Calculated properties

At the PBEsol+DMFT at 600 K with no U on the anions, paramagnetic level, Cu2ZnO3 (space group F222) (double counting: following, kelvin: 600) shows a DMFT-calculated electronic gap of the paramagnet of 0.0 eV, a mass enhancement m*/m from DFT+DMFT of 1.1, a Sommerfeld coefficient γ per formula unit from DMFT of 3.6 mJ/(mol K²), a largest dynamically screened local magnetic moment along a single axis in the paramagnetic phase (DMFT) of 0.1 μB and a largest instantaneous local magnetic moment along one axis from DMFT of 0.60 μB.

According to DFT (r2SCAN), OsBeSi (space group No. 62) has a theoretical density of 11.08 g cm⁻³, an energy above the lowest-energy combination of other phases of 50 meV/atom and an atomisation energy per atom of 5.99 eV atom⁻¹.